Computed values

Calculations on barium triselenide (BaSe$_3$) [P-42$_1$m, tetragonal] (temperature: 300) with derived from AMSET without the carriers' screening of phonons (r2SCAN's bands fitted to HSE06's, with spin-orbit coupling), and from the phonons' Boltzmann equation (r2SCAN+rVV10) yield a figure of merit zT at 600 K and optimal electron doping, with κ$_l$ scaled from its 300 K value of 0.36.